Simulation summary

## Hf3TiCu2 (space group Amm2)
PET-OMat-S (machine-learned potential) results
atomic volume: 18 Å^3/atom

## In3Pt2NiLa3 (space group P-62m)
r²SCAN results
remark: metallic, and in good metals electrons carry most of the heat
electronic thermal conductivity κe at 300 K estimated using the Wiedemann-Franz law: 9.4 W/(m K)
B/G: 2.80
longitudinal speed of sound: 3.67 km s⁻¹
shear-wave speed cs: 1.80 km s⁻¹
mean sound velocity vm: 2.03 km s⁻¹
Debye temperature (ΘD): 211 K
amorphous limit of the lattice thermal conductivity: 0.49 W/(m K)

## Np3PbRb4O12 (space group Im-3m)
r²SCAN results
CBM effective mass: 3.10 m_e

## IrMn2Si (space group F-43m), As substituting for Si, site fraction 1/8
LDA results
N(E) within ~0.4 eV of EF: 0.703 states/eV per atom
electron spin polarization in an energy window around EF: 72.13 %
total spin magnetic moment of the cell: 24.83 Bohr magnetons
largest local spin magnetic moment μ_spin: 2.967 Bohr magnetons

## CaMg2As2 (space group P-3m1)
r²SCAN results
crystallographic density Dx: 3.40 g/cm^3
energy relative to the most stable decomposition products: -107 meV per atom
cohesive energy (E_coh): 3.39 eV per atom
observed: density = 3.4 g/cm³ (Al2CaSi2 type, X-ray density)

## AlMg2SbO6 (space group R3)
r²SCAN results
heat of formation: -2.6 eV per atom

## Ca2Ba2Sb2O (space group I4/mmm)
r²SCAN results
softest optical mode frequency at q = 0 (negative if unstable): 61.60 cm⁻¹
mean phonon thermal conductivity κph at a temperature of 300 K: 3.039 W/(m K)
in-plane (⊥ c) lattice thermal conductivity at 300 K: 3.832 W/(m K)
orientation-averaged phonon thermal conductivity at 300 K for isotopically pure material: 3.058 W/(m K)

## MgGe0.75Si0.25As2 (space group I-42d), random alloy
HSE06 results
Eg to the CB edge at the BZ-boundary k-point (0.5, 0.5, 0): 1.92 eV

## Hg2BiKF8 (space group Pmmm)
r²SCAN results
3p orbital population per K atom (occupied states): 6.0
centre of gravity of the occupied K 3p states with respect to the top of the valence band: -9.36 eV
6s orbital population per Bi atom (occupied states): 1.9
centre of gravity of the occupied Bi 6s states with respect to the top of the valence band: -7.15 eV
6p orbital population per Bi atom (occupied states): 0.9
centre of gravity of the occupied Bi 6p states with respect to the top of the valence band: -3.84 eV

## Ru8Ca3SrBa12O36 (space group P-3m1)
r²SCAN results
CBM effective mass: 3.60 m_e

## BeHgSe2(102) slab (space group I-42d), Se termination above Hg2Be2Se2, from the bulk band edges
r²SCAN results
valence band maximum below the vacuum level: 5.9 eV

## C28H22Cl4O4 (space group P-1)
r²SCAN+rVV10 results
effective mass of electrons at an angle of 5° to the crystallographic a axis: 0.65 m_e
electron effective mass along a direction 9° from [001]: 3.3 m_e

## C10H8Cl2Fe (space group C2/c)
r²SCAN+rVV10 results
CBM effective mass: 1.80 m_e

## Pd6Ba2SiSb (space group R-3m)
r²SCAN results
Vzz at the Ba nucleus: -4.87 ×10²¹ V/m²
(Vxx − Vyy)/Vzz at the Ba site: 0.00
unsigned quadrupole coupling constant (QCC) of Ba: 27.8 MHz
highest Ba NQR frequency: 13.9 MHz
Vzz at the Pd nucleus: -10.1 ×10²¹ V/m²
(Vxx − Vyy)/Vzz at the Pd site: 0.81

## C7H7ClN2 (space group Cc)
r²SCAN+rVV10 results
shear modulus: 7.9 GPa
Young's modulus E: 20.5 GPa
negative ratio of transverse to axial strain: 0.30
crystallographic density Dx: 1.51 g/cm^3
bulk modulus B: 16.1 GPa
universal anisotropy: 1.9

## Fe2BiCeO6 (space group Pc)
r²SCAN+U results
electron effective mass along a direction 12° from [001]: 8.2 m_e
electron m* (∥ b): 10 m_e
electron effective mass m* along a direction tilted 12° from the reciprocal axis a*: 12 m_e

## Ba4Cu2Sc2O9 (space group Fmmm)
r²SCAN+U results
Vzz at the Ba nucleus: 10.1 ×10²¹ V/m²
(Vxx − Vyy)/Vzz at the Ba site: 0.91
unsigned quadrupole coupling constant (QCC) of Ba: 57.5 MHz
highest Ba NQR frequency: 32.5 MHz
Vzz at the Cu nucleus: 7.44 ×10²¹ V/m²
(Vxx − Vyy)/Vzz at the Cu site: 0.56

## CrFeCs2S4 (space group Fddd)
r²SCAN+rVV10 results
Vzz at the Cs nucleus: 2.53 ×10²¹ V/m²
(Vxx − Vyy)/Vzz at the Cs site: 0.48
unsigned quadrupole coupling constant (QCC) of Cs: 0.210 MHz
highest Cs NQR frequency: 0.044 MHz
Vzz at the Fe nucleus: -2.26 ×10²¹ V/m²
(Vxx − Vyy)/Vzz at the Fe site: 0.10

## Zr2HfMg (space group R3m)
r²SCAN results
heat of formation: 0.1 eV per atom

## Sr4As2ClBr (space group P-1), at a pressure of 1.5 GPa
PBEsol results
CBM effective mass: 0.29 m_e

## SnCdSeO6 (space group P312)
PBEsol+D3 results
heat of formation: -1.0 eV per atom

## Y3RhB7 (space group Cmcm)
r²SCAN results
wavelength at the reflectance minimum: 410 nm
dip reflectivity R_dip: 38 %

## Zn2Cu4Si2SeS7 (space group Pm)
PBEsol results
remark: doubtful
mean electronic dielectric constant ε∞: 7.890
n∞ (orientational average): 2.809

## Al2Cu4Ca3 (space group C2/m)
r²SCAN results
Vzz at the Al nucleus: 2.72 ×10²¹ V/m²
(Vxx − Vyy)/Vzz at the Al site: 0.27
unsigned quadrupole coupling constant (QCC) of Al: 9.62 MHz
highest Al NQR frequency: 2.85 MHz